Task: estimate the DFT (r2SCAN) result for Sr4AgAu3Bi4 (Cm).
Answer: cell volume (24 atoms) 719.4 Å³

Task: estimate the EAM (force field) result for γ′-Ni3Al (Pm-3m).
Answer: cell volume 44.11 Å³ and number of atoms in the cell 4

Task: estimate the DFT (r2SCAN) result for Ba5Ag5Zn2 (C2/m, monoclinic).
Answer: cell volume (Z = 2) 782.4 Å³

Q: What does DFT (LDA) give for Sc2YGaN4 (R3m, rhombohedral)?
A: The cell volume (hexagonal axes, Z = 3) is 270.2 Å³.

Task: estimate the DFT (PBE) result for Nb2VCN2 (I4/mmm).
Answer: cell volume 125.7 Å³ and number of atoms in the cell 12

Task: estimate the DFT (PBEsol) result for Sr2Zn4GaSnGe2 (Amm2, orthorhombic).
Answer: cell volume (Z = 2) 412.7 Å³

Task: estimate the DFT (PBE) result for Fe7Co5Ga4 (P-43m, cubic).
Answer: cell volume (Z = 1) 187.7 Å³

Q: What does PET-OMat-S (machine-learned potential) give for Ruddlesden–Popper Sr3V2O7?
A: The cell volume (24 atoms) is 313.9 Å³.

Task: estimate the DFT (r2SCAN) result for Ti2Mo3Al5 (Pmmm).
Answer: cell volume 306.6 Å³ and number of atoms in the cell 20

Task: estimate the DFT (r2SCAN) result for Gd3Nb4O3 (C2/m, monoclinic).
Answer: cell volume 688.4 Å³ and number of atoms in the cell 40

Q: What does DFT (PBE) give for Ga2AlAs3 (P3m1, trigonal)?
A: The cell volume (6 atoms) is 142.0 Å³ and the volume per atom is 23.67 Å³.

Task: estimate the MACE-MPA-0 (machine-learned potential) result for YCo2In (P63/mmc, hexagonal).
Answer: cell volume (8 atoms) 143.1 Å³ and volume per atom 17.89 Å³